- K3NiF6 (space group P4/m): r2SCAN+U (remark: the magnetic order is undecided) largest local moment 0.90 μB, magnetization 0.07 T, energy of the lowest non-ferromagnetic order relative to the ferromagnetic state 0.0 meV per magnetic atom
- CuV2O4 (space group Fd-3m): DFT-r2SCAN largest local moment 1.30 μB, magnetization 0.48 T, unsigned degree of spin polarisation at EF 100 %, energy of the lowest non-ferromagnetic order relative to the ferromagnetic state 22 meV per magnetic atom
- NiF3 (space group C2/m, no. 12): r2SCAN+U largest local moment 1.63 μB, magnetization 0.19 T, energy of the lowest non-ferromagnetic order relative to the ferromagnetic state 7 meV per magnetic atom
- LiLa2FeO6 (space group R-3, no. 148): r2SCAN+U largest local moment 2.65 μB, magnetization 0.00 T, energy of the lowest non-ferromagnetic order relative to the ferromagnetic state -9 meV per magnetic atom